Computed values

Crystal & Space group & Method & Cell volume (Z = 8) [Å³] \\
\hline
CuTaO3 & C2/m & r2SCAN+U & 550.4 \\